Task: estimate the r²SCAN+rVV10 result for amorphous In60Sn30Zn10 oxide (remark: a learned potential made the glass).
Answer: minimum thermal conductivity at 300 K (Cahill-Pohl model) 0.90 W/mK, Cahill-Pohl lower limit to the thermal conductivity at high T 1.0 W/mK, longitudinal acoustic velocity 5.01 km/s and shear-wave velocity VS 2.45 km/s

Task: estimate the r2SCAN meta-GGA result for Al1 Cu1 Se4 Zn2 [#121].
Answer: Pugh's ratio B/G 2.22, longitudinal speed of sound 4.66 km/s, S-wave velocity VS 2.47 km/s, average sound velocity 2.77 km/s, characteristic Debye temperature Θ 293 K and lower limit of lattice thermal conductivity 0.68 W/mK

Task: estimate the r²SCAN+rVV10 and r²SCAN result for WMo3Se4S4 [P3m1] (remark: signs depend on the cell's orientation).
Answer: piezoelectric coefficient d15 0.0 pC/N, piezoelectric coefficient d22 0.3 pC/N, piezoelectric coefficient d31 0.0 pC/N and piezoelectric coefficient d33 -0.1 pC/N

Q: What does r2SCAN meta-GGA give for Ce1 Pa1 S4 [#141]?
A: The net magnetic moment μ is 0.0 μB per atom.